Computed values

Compound & Symmetry & Method & Volume per atom [Å³ per atom] \\
\hline
Ti$_{2}$VCN$_{2}$ & P3m1, #156 & r²SCAN & 9 \\